DFT-PBEsol run on CdLa3O (space group Pm-3m, No. 221), +2% uniaxial deformation along [110] (remark: without LO-TO splitting) finished: maximum zone-center phonon frequency (no LO-TO splitting) = 363 1/cm
r2SCAN+U run on Cr2NbO24P6V3 (space group P1, No. 1) finished: net magnetic moment μ = 0.06 μ_B/atom
r2SCAN+U+rVV10 run on Pb2VBr6 (space group R-3) finished: E above hull = 47 meV/atom, density ρ = 5.58 g/cm^3, formation energy per atom including spin-orbit coupling = -0.996 eV/atom
DFT-PBEsol run on IMgNSr (space group P63mc, No. 186) finished: static relative permittivity = 15.4
DFT-r2SCAN run on AgBiCd (space group P63mc, No. 186) finished: bulk elastic modulus = 57 GPa
DFT-PBEsol run on ordered Mg0.25Cd0.5Zn0.25S (space group P3m1, No. 156) finished: E_form = -0.86 eV/atom
DFT-r2SCAN run on AlB6Mg2 (space group Pbam, No. 55) finished: DOS at E_F = 0.13 per eV per atom
DFT-r2SCAN run on Ag4F5Na (space group I4/m, No. 87) finished: average QTAIM charge of Na = 0.90 e, average QTAIM charge of Ag = 0.72 e, average QTAIM charge of F = -0.76 e
DFT-r2SCAN run on LuO (space group P-3m1, No. 164) finished: net magnetic moment μ = 0.00 μ_B/atom
r2SCAN+rVV10 run on CsI2 (space group I4/mmm, No. 139) finished: ⟨V_Bader⟩(Cs) = 40.1 Å^3, ⟨V_Bader⟩(I) = 52.7 Å^3
DFT-r2SCAN run on Cu2In5Y4 (space group P2/m, No. 10) finished: elastic tensor component C46 = 2.5 GPa
DFT-r2SCAN run on AlPSeZn (space group R3m, No. 160) finished: highest phonon frequency ω_max = 473 1/cm, frequency of the uppermost LO branch as q → 0 = 473 1/cm, mean phonon frequency = 230 1/cm, θ_D (from mean phonon frequency) = 442 K, largest frequency gap in the phonon band structure = 40 1/cm, ZPE = 42.9 meV/atom
HSE06+SOC run on olivine-type GeNaO4Y, conduction-band electrons finished: thermopower at 300 K for a doping level of 1e+18 cm⁻³ = -390 μV K⁻¹, thermopower at 300 K for a doping level of 1e+19 cm⁻³ = -201 μV K⁻¹, thermopower at 300 K for a doping level of 1e+20 cm⁻³ = -62 μV K⁻¹
r2SCAN+U run on Mn3O4 (space group I41/a) finished: Pugh ratio (K/G) = 3.05, speed of sound (longitudinal) = 6.88 km/s, transverse sound velocity = 3.29 km/s, Debye velocity = 3.70 km/s, T_Debye = 492 K, amorphous limit of the lattice thermal conductivity = 1.5 W m⁻¹ K⁻¹
r2SCAN+rVV10 with HSE06 band edges run on Au3Bi4Y3 (space group I-43d, No. 220), Zr substitutional on Y (Zr_{Y}), at the defect's most favorable μ limit finished: formation energy ΔE_f with the Fermi level at the center of the bandgap = 0.88 eV
DFT-PBEsol run on LiSSeY (space group Cmm2, No. 35) finished: calculated smallest direct gap = 1.767 eV
DFT-r2SCAN run on Al4Fe2Y3 (space group P-1, No. 2) finished: V/N = 19.2 Å³/atom
DFT-r2SCAN run on Ag5Ba2S6Y (space group C2/m, No. 12) finished: electron Fröhlich coupling constant = 1.42, electron-polaron binding energy E_b = 41 meV, m*_pol (electron) = 0.71 m0, Fröhlich electron-phonon coupling parameter for holes = 1.85, hole-polaron binding energy E_b = 54 meV, hole effective mass including the polaron correction = 1.3 m0
r2SCAN+rVV10 run on a-Ge26Te39Se35 (remark: a learned potential made the glass; this method failed its lab check; its conductivities tend to be low) finished: AF thermal conductivity at 600 K = 0.130 W m⁻¹ K⁻¹
DFT-HSE06 run on double perovskite GdO6RuSr2 finished: lowering of the HSE06 energy gap when all spins are set parallel = 0.13 eV, HSE06 band gap in the ferromagnetic state = 2.27 eV
DFT-r2SCAN run on Mg2N3P (space group Cmc21, No. 36), biaxial ε_∥ = -2%, (100) plane finished: lowest zone-center optical phonon frequency (negative if imaginary) = 254.1 1/cm, average lattice thermal conductivity at 300 K = 29.10 W m⁻¹ K⁻¹, isotropic average of the lattice thermal conductivity tensor at 300 K in the absence of isotopic disorder = 29.88 W m⁻¹ K⁻¹
PET-OMat-S (machine-learned potential) run on ordered La4AsTe2Se0.5S0.5 (space group C2/m, No. 12) finished: bulk elastic modulus = 59 GPa
DFT-r2SCAN run on GaNaOSe (space group Pmc21, No. 26) finished: E above hull = 9 meV/atom, atomisation energy per atom = 3.86 eV/atom, density ρ = 3.90 g/cm^3
r2SCAN+U run on CaFeLaO6Ti (space group Pc, No. 7) finished: V_zz(Ca) = -2.06 ×10²¹ V/m², electric field gradient asymmetry η at the calcium nucleus = 0.25, abs(C_Q) for Ca = 2.03 MHz, Ca NQR frequency ν_NQR (highest line) = 0.433 MHz, V_zz(La) = -10.6 ×10²¹ V/m², electric field gradient asymmetry η at the lanthanum nucleus = 0.53